- BiGa2Rh4V4Sb (I-4), keeping the Nb4Rh4Ga2BiSb lattice: DFT-HSE06 wavenumber of the lowest-lying optical phonon at the Brillouin zone centre (negative if imaginary) 73.70 cm⁻¹
- InIrFeHf (F-43m), +2.4% (110) biaxial strain, out-of-plane dimension fixed: PET-MAD-S 1.6 (machine-learned potential) wavenumber of the lowest-lying optical phonon at the Brillouin zone centre (negative if imaginary) 143.4 cm⁻¹
- AuPdZr4 (P4/mmm): DFT (LDA) wavenumber of the lowest-lying optical phonon at the Brillouin zone centre (negative if imaginary) 67.50 cm⁻¹
- Ni3CoTa2 (R-3m): DFT-r2SCAN wavenumber of the lowest-lying optical phonon at the Brillouin zone centre (negative if imaginary) 46.37 cm⁻¹
- HfZr5Rh4Cu2 (I4mm), +4.5% biaxial strain in the (110) plane: DFT-PBEsol wavenumber of the lowest-lying optical phonon at the Brillouin zone centre (negative if imaginary) 38.64 cm⁻¹
- Hf2S (P63/mmc), -1.2% uniaxial strain along [11-20]: SevenNet-l3i5 (machine-learned potential) wavenumber of the lowest-lying optical phonon at the Brillouin zone centre (negative if imaginary) 49.12 cm⁻¹
- Cd2BN2Cl (C2/c): DFT-PBEsol wavenumber of the lowest-lying optical phonon at the Brillouin zone centre (negative if imaginary) 34.83 cm⁻¹, direction-averaged optical dielectric constant 4.386, orientationally averaged refractive index in the long-wavelength limit 2.094
- YIn2Sc3N6 (P-3m1): PET-OMAD-S (machine-learned potential) wavenumber of the lowest-lying optical phonon at the Brillouin zone centre (negative if imaginary) 76.63 cm⁻¹, average lattice thermal conductivity at 300 K 8.914 W/m·K, lattice thermal conductivity κ⊥ (normal to c) at 300 K 9.762 W/m·K, c-axis phonon thermal conductivity κph at T = 300 K 7.218 W/m·K, direction-averaged lattice contribution to the thermal conductivity at 300 K with every element isotopically pure 8.919 W/m·K
- BaAlZn2Ga2 (P-3m1): DFT-PBEsol wavenumber of the lowest-lying optical phonon at the Brillouin zone centre (negative if imaginary) 45.58 cm⁻¹
- ordered Al0.5In0.5O (I4mm), +2% [110] uniaxial strain: r2SCAN+D4 wavenumber of the lowest-lying optical phonon at the Brillouin zone centre (negative if imaginary) 204.1 cm⁻¹, direction-averaged optical dielectric constant 4.424, orientationally averaged refractive index in the long-wavelength limit 2.103
- MgZn3Se3Te (Pmm2), on the lattice of CdZn3Se3Te: DFT-HSE06 wavenumber of the lowest-lying optical phonon at the Brillouin zone centre (negative if imaginary) 51.41 cm⁻¹
- ZnCd2SeTe2 (Imm2): DFT-r2SCAN wavenumber of the lowest-lying optical phonon at the Brillouin zone centre (negative if imaginary) 34.24 cm⁻¹, average lattice thermal conductivity at 300 K 3.755 W/m·K, direction-averaged lattice contribution to the thermal conductivity at 300 K with every element isotopically pure 3.816 W/m·K
- Ga2InBSb3P (Cm), (010) biaxial strain, ε = -1%: DFT-PBEsol wavenumber of the lowest-lying optical phonon at the Brillouin zone centre (negative if imaginary) 22.38 cm⁻¹
- Al3P2As (I-4m2): DFT-HSE06 wavenumber of the lowest-lying optical phonon at the Brillouin zone centre (negative if imaginary) 113.5 cm⁻¹
- Al2Pd5 (C2/c): EAM (force field) wavenumber of the lowest-lying optical phonon at the Brillouin zone centre (negative if imaginary) 73.98 cm⁻¹
- ordered InP0.2Sb0.8 (Imm2): DFT-r2SCAN wavenumber of the lowest-lying optical phonon at the Brillouin zone centre (negative if imaginary) 37.68 cm⁻¹, average lattice thermal conductivity at 300 K 9.732 W/m·K, direction-averaged lattice contribution to the thermal conductivity at 300 K with every element isotopically pure 9.765 W/m·K
- GaAlSb2 (P21/m): DFT (LDA) wavenumber of the lowest-lying optical phonon at the Brillouin zone centre (negative if imaginary) 31.24 cm⁻¹
- iron monosilicide (P6/mmm): DFT-r2SCAN wavenumber of the lowest-lying optical phonon at the Brillouin zone centre (negative if imaginary) 201.0 cm⁻¹
- AuRhMg4 (P4/mmm): WC wavenumber of the lowest-lying optical phonon at the Brillouin zone centre (negative if imaginary) 60.88 cm⁻¹
- W (P6/mmm): GFN1-xTB (tight binding) wavenumber of the lowest-lying optical phonon at the Brillouin zone centre (negative if imaginary) -167.7 cm⁻¹
- W5Mo4 (P-3m1): EAM (force field) wavenumber of the lowest-lying optical phonon at the Brillouin zone centre (negative if imaginary) 114.8 cm⁻¹
- GaLaGe (P6/mmm): MACE-MPA-0 (machine-learned potential) wavenumber of the lowest-lying optical phonon at the Brillouin zone centre (negative if imaginary) 28.69 cm⁻¹
- PdLu (Cmcm): DFT-r2SCAN wavenumber of the lowest-lying optical phonon at the Brillouin zone centre (negative if imaginary) 84.46 cm⁻¹
- Li4NaNBr2 (R-3m): MACE-MPA-0 (machine-learned potential) wavenumber of the lowest-lying optical phonon at the Brillouin zone centre (negative if imaginary) 67.13 cm⁻¹
- TaAlAg4 (F-43m): DFT-r2SCAN wavenumber of the lowest-lying optical phonon at the Brillouin zone centre (negative if imaginary) -69.25 cm⁻¹
- InZr2N MAX phase, +1.5% (0001) biaxial strain, out-of-plane dimension fixed: PET-OMat-S (machine-learned potential) wavenumber of the lowest-lying optical phonon at the Brillouin zone centre (negative if imaginary) 56.94 cm⁻¹
- SnAuHf (F-43m): DFT (LDA) wavenumber of the lowest-lying optical phonon at the Brillouin zone centre (negative if imaginary) 131.2 cm⁻¹
- AlGaPt2Sr (I-4m2): MACE-MPA-0 (machine-learned potential) wavenumber of the lowest-lying optical phonon at the Brillouin zone centre (negative if imaginary) 81.42 cm⁻¹
- In2BP3 (I-4m2), -1.5% [001] uniaxial strain: DFT-r2SCAN wavenumber of the lowest-lying optical phonon at the Brillouin zone centre (negative if imaginary) 57.23 cm⁻¹, average lattice thermal conductivity at 300 K 11.92 W/m·K, lattice thermal conductivity κ⊥ (normal to c) at 300 K 12.64 W/m·K, direction-averaged lattice contribution to the thermal conductivity at 300 K with every element isotopically pure 11.97 W/m·K
- ordered Hg0.25Zn0.75Se (P-43m): PET-OMAD-S (machine-learned potential) wavenumber of the lowest-lying optical phonon at the Brillouin zone centre (negative if imaginary) 39.24 cm⁻¹
- In3Cu2 (P-3m1): DFT-HSE06 wavenumber of the lowest-lying optical phonon at the Brillouin zone centre (negative if imaginary) 67.11 cm⁻¹
- Ga4NAs2Bi (I-42m): PET-OMat-S (machine-learned potential) wavenumber of the lowest-lying optical phonon at the Brillouin zone centre (negative if imaginary) 69.02 cm⁻¹